Computed values

We ran r²SCAN+rVV10 on monoclinic Tl₃Bi₂MnSe₆ in C2/m, no. 12 and found that its electrons per atom (filled shells, Mn 3d) is 5.3, its band centre from the Fermi level (filled shells, Mn 3d) is -3.14 eV, its electrons per atom (filled shells, Se 4p) is 4.6 and its band centre from the Fermi level (filled shells, Se 4p) is -2.52 eV. We ran HSE on orthorhombic Ag₅SiO₄ in Pnnm, no. 58 and found that its theoretical band gap is 1.53 eV. When tetragonal Al₂TeS₂ in I4₁md, no. 109 is calculated with r²SCAN and r²SCAN+rVV10, the electronic permittivity is 5.20, the ionic permittivity is 2.27, the refractive index is 2.28, the birefringence is 0.051, the reflectance below the gap is 0.152 and the electronic polarisability is 17.5 Å³ per formula unit. When monoclinic RhPtBi₄ in P2₁/c, no. 14 is calculated with r²SCAN+rVV10, the states at the Fermi level is 0.65 per eV per atom. When cubic ZrAl₃ (111) (ZrAl₃ termination above ZrAl₃) is calculated with r²SCAN, the tensile surface stress averaged over directions is 2.5 N/m. When S vacancy in Ag3BiS3 in P21/c (site 4e at 0.44 0.66 0.6) is calculated with r²SCAN with HSE06 band edges (remark: further charges may be stable), the emission width at 300 K (hole capture at charge -2) is 0.33 eV. We ran r²SCAN on trigonal LiZrSe₂ in P3̄m1, no. 164 and found that its rms displacement along one axis at 298 K (Li) is 0.157 Å, its rms displacement along one axis at 298 K (Zr) is 0.118 Å and its rms displacement along one axis at 298 K (Se) is 0.095 Å. We ran r²SCAN on orthorhombic Sc₃Ga₅ in Pnma, no. 62 and found that its plasma frequency is 2.71 eV, its rms Fermi velocity is 3.31 ×10⁵ m/s, its resistivity times mean free path is 24.0 ×10⁻¹⁶ Ω m², its lowest plasma frequency is 2.50 eV, its highest plasma frequency is 2.87 eV and its resistivity times mean free path along best axis is 21.7 ×10⁻¹⁶ Ω m².